DFT results

Holes in BaYAuTeSe2 (Cmcm) was studied in r2SCAN + SOC (remark: The undoped crystal's own electrons and holes change the coefficient by 10 μV/K or more up to 10¹⁸ per cm³ at 900 K, and the second set's often at heavier doping and lower temperature too. Those values hang on the gap, and on giving electrons and holes the same relaxation time. r2SCAN usually makes a gap too narrow. HSE06 gives these bands a gap of 1.43 eV), where its Seebeck coefficient S at T = 900 K and doping concentration 1e+18 cm⁻³ equals 589 uV/K, its Seebeck coefficient S at T = 900 K and doping concentration 1e+19 cm⁻³ equals 416 uV/K, its Seebeck coefficient S at T = 900 K and doping concentration 1e+20 cm⁻³ equals 224 uV/K and its Seebeck coefficient S at T = 900 K and doping concentration 1e+21 cm⁻³ equals 79 uV/K.

Within HSE06 + SOC, valence-band holes in Ni3K2S4 (#70) is found to have a Seebeck coefficient S at T = 900 K and doping concentration 1e+18 cm⁻³ of 737 uV/K, a Seebeck coefficient S at T = 900 K and doping concentration 1e+19 cm⁻³ of 539 uV/K, a Seebeck coefficient S at T = 900 K and doping concentration 1e+20 cm⁻³ of 340 uV/K and a Seebeck coefficient S at T = 900 K and doping concentration 1e+21 cm⁻³ of 143 uV/K.